HfSiC2 in P6_3mc by r2SCAN => volume of the conventional unit cell (8 atoms) 104.9 Å³
Cs2AlGaF8 in I4/mmm by r²SCAN+D4 => volume of the unit cell 370.9 Å³, number of formula units Z 2
PbMo2O7 in Cmc2_1 by r2SCAN => unit-cell volume (40 atoms) 523.6 Å³
Cu2CdIn2Se5 in Cm by PBEsol => unit cell volume 497.0 Å³, number of formula units Z 2, volume per atom 24.85 Å³
Mg4PtCu in I422 by PET-OMat-S (machine-learned potential) => unit cell volume (Z = 2) 221.3 Å³, volume per atom 18.44 Å³
Ca2Zn4AlGa3 in C222 by r2SCAN => cell volume V (20 atoms) 375.1 Å³
Cd6SeTe5 in Pmm2 by Stillinger-Weber (force field) => unit cell volume (Z = 1) 394.3 Å³
D019 V3Sn in P6_3/mmc by PET-MAD-S 1.6 (machine-learned potential) => unit cell volume (Z = 2) 123.4 Å³
BaCaNi4Ge2 in P-6m2 by r2SCAN => volume of the unit cell 151.7 Å³, number of formula units Z 1, volume per atom 18.96 Å³
La10OSe14 in I4_1/acd by BEEF-vdW => cell volume (200 atoms) 5520 Å³, volume per atom 27.60 Å³
Rb2Pd3S4 in Fddd by r2SCAN => cell volume (72 atoms) 1797 Å³
Ga2AlBAs4 in I-42m by PET-OMAD-S (machine-learned potential) => cell volume V 321.8 Å³, number of atoms in the cell 16, volume per atom 20.11 Å³
HfPtSi in P-62m by r2SCAN => conventional cell volume 144.5 Å³, number of formula units Z 3
Ca2CrNbO6 in Fm-3m by r²SCAN+U => volume of the unit cell 471.6 Å³, number of atoms in the cell 40
Cu6AlSn in Pmm2 by PBEsol => volume of the conventional unit cell 103.4 Å³, number of atoms in the cell 8, volume per atom 12.93 Å³
Sc4SiTe4 in I4/m by r2SCAN => cell volume 464.9 Å³, number of atoms in the cell 18
Ta in Im-3m by N12-SX => volume of the unit cell 37.25 Å³, number of atoms in the cell 2, volume per atom 18.62 Å³
In2AlGa2As5 in P1 by MACE-MPA-0 (machine-learned potential) => volume of the unit cell 259.3 Å³, number of atoms in the cell 10
Li9Al4As7 in F-43m by r2SCAN => unit cell volume 1606 Å³, number of atoms in the cell 80, volume per atom 20.08 Å³
CsNi2Te2 in I4/mmm by r²SCAN+rVV10 => unit cell volume 258.5 Å³, number of formula units Z 2
CeCoSiGe2 in I4mm by SevenNet-l3i5 (machine-learned potential) => unit cell volume (Z = 2) 176.9 Å³, volume per atom 17.69 Å³
Hf2VTiO8 in Pmm2 by PBEsol => unit cell volume (12 atoms) 122.0 Å³
La2BiV2O8(AsO4) in C2/c by r2SCAN => unit cell volume 949.0 Å³, number of formula units Z 4
Ca3Ga2P4 in C2/c by r2SCAN => volume of the unit cell (36 atoms) 801.0 Å³
Ga2AsSb in R-3m by PET-OMAD-S (machine-learned potential) => unit cell volume (hexagonal axes) 250.7 Å³, number of formula units Z 3, volume per atom 20.89 Å³
ordered CuTe0.5Se1.5 in P6_3cm by r²SCAN+rVV10 => volume of the unit cell 291.6 Å³, number of atoms in the cell 12, volume per atom 24.30 Å³
TiAs in P-6m2 by MACE-MPA-0 (machine-learned potential) => cell volume (2 atoms) 34.55 Å³, volume per atom 17.28 Å³
L12 NbCo3 in Pm-3m by PBEsol => unit cell volume (4 atoms) 46.29 Å³
Mg2Au6Al in P4_2/mnm by r2SCAN => conventional cell volume 305.6 Å³, number of atoms in the cell 18
Sr2Pd2Ag in C2/c by r2SCAN => volume of the unit cell 487.8 Å³, number of formula units Z 4
layered perovskite La2Ag2Ti3O10 by LDA => unit cell volume 401.1 Å³, number of formula units Z 2
CuBr in P3121 by rev-vdW-DF2 => conventional cell volume (6 atoms) 133.2 Å³